Simulation summary

crystal & space group & theory & mean Bader basin volume (Mn) [Å³] & mean Bader basin volume (Fe) [Å³] & mean Bader basin volume (Ge) [Å³] & mean Bader basin volume (C) [Å³] \\
\hline
C1 Fe1 Ge1 Mn2 & C2/m & r²SCAN & 10.6 & 11.1 & 19.1 & 9.9 \\